intermetallic Y2Ag (P4/mmm) was studied in r2SCAN meta-GGA, where its energy above hull (E_hull) equals 29 meV per atom, its E_coh per atom equals 3.90 eV per atom, its Fermi-level density of states equals 0.73 per eV per atom, its γ_band equals 5.19 mJ/(mol K²) and its density ρ equals 5.80 g cm⁻³.
Within r2SCAN meta-GGA, La2Ag2SnSi (lanthanum silver tin silicide) (P3m1) is found to have an energy above hull (E_hull) of 31 meV per atom, an E_coh per atom of 4.23 eV per atom, a Fermi-level density of states of 0.11 per eV per atom, a γ_band of 1.56 mJ/(mol K²), a density ρ of 7.00 g cm⁻³ and a formation energy with SOC of -0.643 eV per atom.
Within r2SCAN meta-GGA, Ag5TeS6 (C2/m) is found to have an energy above hull (E_hull) of 60 meV per atom, an E_coh per atom of 2.90 eV per atom, a Fermi-level density of states of 0.57 per eV per atom, a γ_band of 16.2 mJ/(mol K²), a density ρ of 6.14 g cm⁻³ and a formation energy with SOC of -0.033 eV per atom.
Within r2SCAN meta-GGA, TbPtGa (Pnma) (remark: 4f levels left out) is found to have an energy above hull (E_hull) of 0.0 meV per atom, a Fermi-level density of states of 0.50 per eV per atom, a γ_band of 3.57 mJ/(mol K²), a density ρ of 12.04 g cm⁻³ and a formation energy with SOC of -1.202 eV per atom.
Within r2SCAN meta-GGA, MnFeRuSi (F-43m) is found to have an energy above hull (E_hull) of 66 meV per atom, an E_coh per atom of 5.07 eV per atom, a Fermi-level density of states of 0.56 per eV per atom, a γ_band of 5.24 mJ/(mol K²) and a density ρ of 8.32 g cm⁻³.
Within r2SCAN meta-GGA, Ba3Zn2Ge3 (barium zinc germanide) (Cmcm) is found to have an energy above hull (E_hull) of 83 meV per atom, an E_coh per atom of 3.13 eV per atom, a Fermi-level density of states of 0.02 per eV per atom, a γ_band of 0.40 mJ/(mol K²) and a density ρ of 5.79 g cm⁻³.
intermetallic V4Mo3Cr (P4/mmm) was studied in r2SCAN meta-GGA, where its energy above hull (E_hull) equals 34 meV per atom, its E_coh per atom equals 4.96 eV per atom, its Fermi-level density of states equals 0.78 per eV per atom, its γ_band equals 14.80 mJ/(mol K²) and its density ρ equals 8.10 g cm⁻³.
Within PBEsol+DMFT, the (010) surface of CoIn2 (Fddd) (7.0 Å film) is found to have a linear specific heat coefficient γ of 17.793 mJ/(mol K²).
Within r2SCAN meta-GGA, intermetallic EuNi9In2 (P4/mbm) is found to have an energy above hull (E_hull) of 13 meV per atom, an E_coh per atom of 4.22 eV per atom, a Fermi-level density of states of 0.81 per eV per atom, a γ_band of 22.9 mJ/(mol K²) and a density ρ of 9.24 g cm⁻³.
PdPt4 (Immm) was studied in r2SCAN meta-GGA, where its energy above hull (E_hull) equals 6 meV per atom, its E_coh per atom equals 5.38 eV per atom, its Fermi-level density of states equals 1.60 per eV per atom, its γ_band equals 18.85 mJ/(mol K²) and its density ρ equals 19.35 g cm⁻³.
Within r2SCAN meta-GGA, intermetallic ScMg (P4/nmm) is found to have an energy above hull (E_hull) of 0.0 meV per atom, an E_coh per atom of 2.91 eV per atom, a Fermi-level density of states of 0.59 per eV per atom, a γ_band of 2.80 mJ/(mol K²) and a density ρ of 2.42 g cm⁻³.
Mg2CdZnS4 (magnesium cadmium zinc sulfide) (I-42m) was studied in r2SCAN meta-GGA, where its constant-volume heat capacity at 50 K equals 45.6 J/(mol K), its constant-volume heat capacity at 100 K equals 98.4 J/(mol K), its constant-volume heat capacity at 200 K equals 157.6 J/(mol K), its constant-volume heat capacity at 298 K equals 178.4 J/(mol K), its constant-volume heat capacity at 600 K equals 193.6 J/(mol K) and its constant-volume heat capacity at 1000 K equals 197.6 J/(mol K).
Within PBEsol+DMFT, HfNbGaC (hafnium niobium gallium carbide) (Pm) is found to have a linear specific heat coefficient γ of 3.916 mJ/(mol K²).
NbPd14Sb (niobium palladium antimonide) (P4/mmm) was studied in r2SCAN meta-GGA, where its energy above hull (E_hull) equals 51 meV per atom, its E_coh per atom equals 4.39 eV per atom, its Fermi-level density of states equals 0.77 per eV per atom, its γ_band equals 29.1 mJ/(mol K²), its density ρ equals 11.55 g cm⁻³ and its formation energy with SOC equals -0.234 eV per atom.
Fe2VSe4 (iron vanadium selenide) (Cm) was studied in r2SCAN+rVV10, where its energy above hull (E_hull) equals 97 meV per atom, its E_coh per atom equals 4.17 eV per atom, its Fermi-level density of states equals 0.48 per eV per atom, its γ_band equals 7.84 mJ/(mol K²) and its density ρ equals 5.38 g cm⁻³.
Within r2SCAN meta-GGA, intermetallic V4Mn3Rh (P4/mmm) is found to have an energy above hull (E_hull) of 57 meV per atom, an E_coh per atom of 4.46 eV per atom, a Fermi-level density of states of 0.85 per eV per atom, a γ_band of 16.00 mJ/(mol K²) and a density ρ of 7.21 g cm⁻³.
Within r2SCAN meta-GGA, intermetallic V7Os (I4/mmm) is found to have an energy above hull (E_hull) of 0.0 meV per atom, an E_coh per atom of 5.33 eV per atom, a Fermi-level density of states of 1.02 per eV per atom, a γ_band of 19.28 mJ/(mol K²), a density ρ of 8.58 g cm⁻³ and a formation energy with SOC of -0.232 eV per atom.
Within PBEsol+DMFT, intermetallic CoCu3Al (I4mm) is found to have a linear specific heat coefficient γ of 41.505 mJ/(mol K²).
GaB2NAs2 (P3m1) was studied in DFT (PBEsol), where its entropy at 298.15 K equals 100.56 J/(mol K).
Within r2SCAN, harmonic, In2SnTe (I-42d) is found to have a first phonon band gap edge ratio from r2SCAN (upper/lower, 1 when there is no gap) of 1.07, a vibrational zero-point energy at the r²SCAN level of 19.6 meV per atom and a vibrational entropy S_vib at 298 K (r2SCAN) of 186.0 J/(mol K).
Hf3Ni4P4 (hafnium nickel phosphide) (Immm) was studied in r2SCAN meta-GGA, where its energy above hull (E_hull) equals 86 meV per atom, its E_coh per atom equals 5.66 eV per atom, its Fermi-level density of states equals 0.32 per eV per atom, its γ_band equals 8.4 mJ/(mol K²), its density ρ equals 10.01 g cm⁻³ and its formation energy with SOC equals -1.002 eV per atom.
Sr3Pt7Ga2 (R-3m) was studied in r2SCAN meta-GGA, where its energy above hull (E_hull) equals 3 meV per atom, its E_coh per atom equals 5.18 eV per atom, its Fermi-level density of states equals 0.36 per eV per atom, its γ_band equals 10.1 mJ/(mol K²), its density ρ equals 12.71 g cm⁻³ and its formation energy with SOC equals -0.909 eV per atom.
CdZn4Se5 (cadmium zinc selenide) (R3m) was studied in r2SCAN meta-GGA, where its vibrational entropy at 50 K equals 55 J/(mol K), its vibrational entropy at 100 K equals 144 J/(mol K), its vibrational entropy at 200 K equals 284 J/(mol K), its vibrational entropy at 298 K equals 377 J/(mol K), its vibrational entropy at 600 K equals 546 J/(mol K) and its vibrational entropy at 1000 K equals 673 J/(mol K).
Within r2SCAN meta-GGA, double perovskite IrMgGd2O6 is found to have a vibrational entropy at 50 K of 16 J/(mol K), a vibrational entropy at 100 K of 55 J/(mol K), a vibrational entropy at 200 K of 137 J/(mol K), a vibrational entropy at 298 K of 209 J/(mol K), a vibrational entropy at 600 K of 361 J/(mol K) and a vibrational entropy at 1000 K of 484 J/(mol K).